First-principles data

cubic LuRh2 (110)/cubic LaAlO3 (110)
functional: r2SCAN+rVV10
remark: this method failed a lab check: work of separation
work of separation: 2.07 J/m²

hexagonal TiB2 (0001)/fcc Cu (100), coincidence cell 4
functional: r2SCAN+rVV10
work of separation: 4.45 J/m²
shortest distance across: 2.52 Å
contact potential: 0.328 eV

hexagonal WS2 (0001)/orthorhombic GeS (100)
functional: r2SCAN+rVV10
work of separation: 0.387 J/m²
shortest distance across: 3.31 Å
interface dipole: 0.0355 eV

Pmn21 WTe2(001) on Pnma Ca2Si(100)
functional: r2SCAN+rVV10
remark: this method failed a lab check: work of separation
work of separation: 0.70 J/m²